DFT results

Crystal & Symmetry & System & Functional & Remark & Result \\
\hline
LaScCu2 & P4/mmm & - & r2SCAN & - & volume-specific absorption cross-section σ$_{abs}$/V of a small sphere in H₂O (400–700 nm) 21 μm²/μm³; volume-specific absorption cross-section σ$_{abs}$/V of a small sphere in H₂O (700–1350 nm) 7.1 μm²/μm³ \\
CsLaP$_4$O$_{12}$ & P2$_1$, no. 4 & - & r2SCAN & signs depend on the cell's orientation & r43 (ionic) 1.68 pm/V; r32 (ionic) 0.91 pm/V; r12 (ionic) -0.32 pm/V; r41 (ionic) 0.29 pm/V; r22 (ionic) 0.02 pm/V; r63 (ionic) 0.13 pm/V \\
CsKSiH$_6$ (110) surface & F$\bar{4}$3m, no. 216 & 8.6 Å slab & HSE06 & - & computed smallest direct gap 3.154 eV \\
F & R-3m & at 4 GPa & HSE06+D3 & doubtful: two programs disagree under rVV10 & computed smallest direct gap 5.540 eV \\
rock-salt YN & Fm$\bar{3}$m, no. 225 & - & r2SCAN & - & phonon contribution to the Helmholtz free energy (T = 50 K) 55 meV/atom; phonon contribution to the Helmholtz free energy (T = 100 K) 54 meV/atom; phonon contribution to the Helmholtz free energy (T = 200 K) 44 meV/atom; phonon contribution to the Helmholtz free energy (T = 298 K) 26 meV/atom; phonon contribution to the Helmholtz free energy (T = 600 K) -67 meV/atom; phonon contribution to the Helmholtz free energy (T = 1000 K) -248 meV/atom \\
zirconium tin oxide (Zr$_3$SnO$_8$) & P2, no. 3 & - & a calculation of effective masses (r2SCAN on HSE06's structure, without spin-orbit coupling) & - & energy separation between the CBM and the opposite-spin conduction band edge 0.00 eV; vertical energy gap from the conduction band edge to the next band up 0.89 eV; minimum splitting between the top two valence bands near the VBM 0.02 eV; smallest principal effective mass of holes 1.99 m₀; highest hole effective mass in any crystal direction 7.23 m₀; abs(E$_v$↑ − E$_v$↓) 0.00 eV \\
CaSe$_2$O$_5$ & C2/c, no. 15 & point defect V$_{O}^{×}$ (site 3 of 3), cell size N$_{atoms}$ = 32 & HSE06 & - & computed width of the largest electronic gap close to E$_F$ 3.305 eV; computed ε(lowest unoccupied) − ε(highest occupied) 3.305 eV \\
manganese protactinium neptunium oxide (MnPaNpO$_6$) & C2/c, no. 15 & - & r2SCAN+U & - & E$_{hull}$ 237 meV/atom; density 7.82 g cm⁻³; DFT+SOC formation energy -3.155 eV/atom \\
monoclinic Ga$_4$GeO$_8$(001)/post-perovskite CaPtO$_3$(011) & - & - & r2SCAN+rVV10 with HSE06 band edges & - & ΔE$_v$ (Ga$_4$GeO$_8$ relative to CaPtO$_3$) -1.30 eV; ΔE$_c$ (Ga$_4$GeO$_8$ relative to CaPtO$_3$) -0.16 eV \\
BeZn$_4$Se$_3$Te$_2$ & Imm2, no. 44 & point defect Ga$_{Zn}$ (site 2 of 4), sublattice concentration 1/12 & PBEsol & - & energy of substitution 1.25 eV \\
Mn4FeIr3 & I4/mmm & - & SevenNet-0 (machine-learned potential) & - & volume per atom 13.2 Å³ per atom \\
LiUBr5 & C2/c & - & r2SCAN+U & - & zz component of the Li electric-field-gradient tensor in its principal axis system -0.019 ×10²¹ V/m²; η$_Q$(Li) 0.39; size of the Li NMR quadrupolar coupling C$_Q$ 0.019 MHz; highest-frequency Li NQR line 0.010 MHz \\
Ca-Y-Pt compound CaYPt & C2/m, no. 12 & - & r2SCAN & - & L* 78; redness (a*) -3; b* coordinate in CIELAB colour space 14; chroma in the CIE L*a*b* colour space 15 \\
aluminum silicide (Al$_5$Si) & P$\bar{6}$2m, no. 189 & - & r2SCAN & - & ⟨V$_{Bader}$⟩(Al) 14.2 Å3; ⟨V$_{Bader}$⟩(Si) 22.5 Å3 \\
La2MgPdO6 & R-3 & - & r2SCAN & - & average on-site IFC (La) 170 N/m; average on-site IFC (Mg) 191 N/m; average on-site IFC (Pd) 643 N/m; average on-site IFC (O) 181 N/m \\
calcium bismuth scandium oxide (Ca$_2$BiScO$_6$) & P2$_1$/c, no. 14 & - & r2SCAN & - & ratio of bulk modulus to shear modulus 1.81; longitudinal sound velocity v$_L$ 6.75 km/s; shear wave velocity 3.80 km/s; v$_m$ 4.23 km/s; T$_D$ 538 K; glass limit of κ$_{lat}$ 1.5 W m⁻¹ K⁻¹ \\
delafossite CuAlO$_2$ & R$\bar{3}$m, no. 166 & temperature: 300, carriers: electrons, doping: 19 & r2SCAN & - & effective POP energy 81 meV; AMSET input longitudinal modulus 304 GPa \\
Mg-Pt-Ga compound MgPt$_5$Ga & P4/mmm, no. 123 & point defect V$_{Pt}^{×}$ (12-fold site), cell size N$_{atoms}$ = 28 & r2SCAN & - & mean density of states in a window of roughly ±0.4 eV centred on E$_F$ 0.615 states/eV per atom \\
Sr$_2$Cu$_2$FeAlO$_7$ & Ima2, no. 46 & - & HSE06 & - & magnitude of the largest Fe magnetic moment within atomic spheres 3.75 Bohr magnetons; magnitude of the largest Cu magnetic moment within atomic spheres 0.70 Bohr magnetons; magnitude of the largest O magnetic moment within atomic spheres 0.17 Bohr magnetons \\
Li2Np3PuS6 & C2/m & - & r2SCAN & - & d$_{NN}$(Li–S) 2.63 Å; d$_{NN}$(Np–S) 2.79 Å; d$_{NN}$(Pu–S) 2.80 Å \\
Pd6Pt5Sn & Cmmm & - & r2SCAN & - & volume-specific absorption cross-section σ$_{abs}$/V of a small sphere in H₂O (400–700 nm) 15 μm²/μm³; volume-specific absorption cross-section σ$_{abs}$/V of a small sphere in H₂O (700–1350 nm) 2.9 μm²/μm³ \\
Nb2WMo3 & Cmm2 & - & vdW-DF3-opt1 & - & mean density of states in a window of roughly ±0.2 eV centred on E$_F$ 0.579 states/eV per atom \\
Ti3GeO8 & C222 & - & r2SCAN & - & volume per atom 11.2 Å³ per atom \\
InP2N4 & P-62m & temperature: 300, mass of: In, mass: 24.3 & Boltzmann equation in r2SCAN, with In's mass set to 24.3 & - & coherence fraction κ$_C$/(κ$_P$ + κ$_C$) at 300 K from r2SCAN BTE calculations with one element's mass modified 0.42 %; four-phonon contribution to the total scattering rate of heat-carrying phonons at 300 K with one element's mass modified (BTE, r2SCAN) 3.5 %; phonon mean free path at 50% cumulative lattice thermal conductivity at 300 K (BTE, r2SCAN, one element's mass changed) 201.5 nm; lattice thermal conductivity along the a axis at 300 K from the Boltzmann transport equation in r2SCAN with the atomic mass of one element changed 58.71 W m⁻¹ K⁻¹; phonon thermal conductivity along the b axis at T = 300 K from r²SCAN Boltzmann transport calculations with the mass of one atomic species modified 58.71 W m⁻¹ K⁻¹; κ$_{ph}$ ∥ c (300 K, phonon BTE, DFT-r2SCAN, modified mass for one element) 18.92 W m⁻¹ K⁻¹ \\